First-principles data

We ran r2SCAN+rVV10 on Rb2SnI6 in P4/mnc, No. 128 and found that its unit cell volume (18 atoms) is 750.4 Å³.